Calculated properties

Compound & Symmetry & Method & Result & experiment \\
\hline
Sc4Ni2CuZn & R-3m & r2SCAN meta-GGA & shear modulus 42.3 GPa; tensile modulus 112 GPa; Poisson's ratio σ 0.32; mass density 5.33 g/cm³; hydrostatic bulk modulus 102 GPa; Ranganathan–Ostoja-Starzewski anisotropy index 0.03 & - \\
Sr$_{2}$Mg$_{5}$Ag$_{5}$ & Pmmm & r2SCAN meta-GGA & shear modulus 21.6 GPa; tensile modulus 56.1 GPa; Poisson's ratio σ 0.30; mass density 4.92 g/cm³; hydrostatic bulk modulus 46.1 GPa; Ranganathan–Ostoja-Starzewski anisotropy index 0.18 & - \\
Sm$_{6}$Ge$_{3}$Se$_{14}$ & P3 & r²SCAN+rVV10 & shear modulus 30 GPa; tensile modulus 78 GPa & - \\
La5Sn3 & P63/mcm & r2SCAN meta-GGA & shear modulus 26.3 GPa; tensile modulus 66.7 GPa; Poisson's ratio σ 0.27; mass density 6.27 g/cm³; hydrostatic bulk modulus 47.3 GPa; Ranganathan–Ostoja-Starzewski anisotropy index 0.10 & - \\
Zr3Te2 & I4/mmm & r2SCAN meta-GGA & shear modulus 29 GPa; tensile modulus 69 GPa & - \\
Ag$_{2}$GeTe$_{3}$ & Imm2 & r²SCAN+rVV10 & shear modulus 12.5 GPa; tensile modulus 34.4 GPa; Poisson's ratio σ 0.38; mass density 6.03 g/cm³; hydrostatic bulk modulus 46.7 GPa; Ranganathan–Ostoja-Starzewski anisotropy index 1.2 & - \\
GdCu5 & F-43m & r2SCAN meta-GGA & shear modulus 35.5 GPa; tensile modulus 97.0 GPa; Poisson's ratio σ 0.37; mass density 9.19 g/cm³; hydrostatic bulk modulus 120 GPa; Ranganathan–Ostoja-Starzewski anisotropy index 0.02 & - \\
strontium stannate & R$\bar{3}$ & r2SCAN meta-GGA & shear modulus 49.8 GPa; tensile modulus 132 GPa; Poisson's ratio σ 0.32; mass density 5.74 g/cm³; hydrostatic bulk modulus 120 GPa; Ranganathan–Ostoja-Starzewski anisotropy index 0.74 & SrSnO3 (perovskite, Pnma): density 6.434 g/cm³ (from unit-cell volume) \\
MgBeTe2 & I-42d & r2SCAN meta-GGA & shear modulus 23 GPa; tensile modulus 60 GPa & - \\
HfTi4S8 & R-3m & r2SCAN meta-GGA & shear modulus 54.7 GPa; tensile modulus 132 GPa; Poisson's ratio σ 0.21; mass density 4.27 g/cm³; hydrostatic bulk modulus 74.9 GPa; Ranganathan–Ostoja-Starzewski anisotropy index 0.37 & - \\
ilmenite FeTiO3 & R-3 & r2SCAN meta-GGA & shear modulus 71 GPa; tensile modulus 190 GPa & - \\
Cu$_{3}$GeSe$_{4}$ & I$\bar{4}$2m & r2SCAN meta-GGA & shear modulus 26.3 GPa; tensile modulus 70.3 GPa; Poisson's ratio σ 0.34; mass density 5.70 g/cm³; hydrostatic bulk modulus 72.0 GPa; Ranganathan–Ostoja-Starzewski anisotropy index 0.93 & - \\
LaNbIr$_{2}$Al & I$\bar{4}$m2 & r2SCAN meta-GGA & shear modulus 20.3 GPa; tensile modulus 58.5 GPa; Poisson's ratio σ 0.44; mass density 10.7 g/cm³; hydrostatic bulk modulus 154 GPa; Ranganathan–Ostoja-Starzewski anisotropy index 0.38 & - \\
Fe$_{2}$Pd$_{3}$Ag & P4/mmm & r2SCAN meta-GGA & shear modulus 47.4 GPa; tensile modulus 129 GPa; Poisson's ratio σ 0.36; mass density 10.3 g/cm³; hydrostatic bulk modulus 158 GPa; Ranganathan–Ostoja-Starzewski anisotropy index 0.84 & - \\
Ca$_{2}$Hf$_{3}$O$_{8}$ & R$\bar{3}$m & r2SCAN meta-GGA & shear modulus 61 GPa; tensile modulus 158 GPa & - \\
HfRhZn & Cmcm & r2SCAN meta-GGA & shear modulus 69 GPa; tensile modulus 182 GPa & - \\
ScAl3C3 & P63/mmc & r2SCAN meta-GGA & shear modulus 151 GPa; tensile modulus 352 GPa; Poisson's ratio σ 0.17; mass density 3.32 g/cm³; hydrostatic bulk modulus 176 GPa; Ranganathan–Ostoja-Starzewski anisotropy index 0.04 & - \\
La$_{3}$V$_{2}$O$_{8}$(AsO$_{4}$) & C2/c & r2SCAN meta-GGA & shear modulus 49.1 GPa; tensile modulus 131 GPa & - \\
Sc$_{3}$TlSb$_{2}$Te$_{2}$ & R$\bar{3}$m & r2SCAN meta-GGA & shear modulus 29 GPa; tensile modulus 73 GPa & - \\
Sr2BiSbO6 & C2/m & r2SCAN meta-GGA & shear modulus 47.9 GPa; tensile modulus 128 GPa; Poisson's ratio σ 0.34; mass density 6.77 g/cm³; hydrostatic bulk modulus 134 GPa; Ranganathan–Ostoja-Starzewski anisotropy index 2.0 & - \\
Zr$_{3}$Zn$_{3}$N & Fd$\bar{3}$m & r2SCAN meta-GGA & shear modulus 86.3 GPa; tensile modulus 215 GPa; Poisson's ratio σ 0.24; mass density 7.29 g/cm³; hydrostatic bulk modulus 139 GPa; Ranganathan–Ostoja-Starzewski anisotropy index 0.01 & - \\
TiFeB$_{3}$ & Cmcm & r2SCAN meta-GGA & shear modulus 221 GPa; tensile modulus 506 GPa; Poisson's ratio σ 0.15; mass density 5.40 g/cm³; hydrostatic bulk modulus 236 GPa; Ranganathan–Ostoja-Starzewski anisotropy index 0.09 & - \\
Na$_{2}$BaSiS$_{4}$ & I$\bar{4}$2m & r2SCAN meta-GGA & shear modulus 15 GPa; tensile modulus 40 GPa & - \\
CrV$_{3}$O$_{6}$ & Ia$\bar{3}$ & r²SCAN+U & shear modulus 88 GPa; tensile modulus 233 GPa & - \\